r2SCAN+rVV10 gives triclinic C36H26Cl2N2O8 in P-1 a Cl quadrupolar coupling constant CQ (absolute value) of 67.6 MHz and a highest ν_NQR(Cl) of 33.9 MHz.
r2SCAN+U predicts that Na2CuScF7 in Pnma has a Sc quadrupolar coupling constant CQ (absolute value) of 16.9 MHz and a highest ν_NQR(Sc) of 3.47 MHz.
r2SCAN+U predicts that monoclinic BiCu(PO4)2 in P21/m has a Cu quadrupolar coupling constant CQ (absolute value) of 78.7 MHz and a highest ν_NQR(Cu) of 43.8 MHz.
r2SCAN+rVV10 gives monoclinic Cs2SrThSe4 in P2/m a Th quadrupolar coupling constant CQ (absolute value) of 1329 MHz and a highest ν_NQR(Th) of 357 MHz.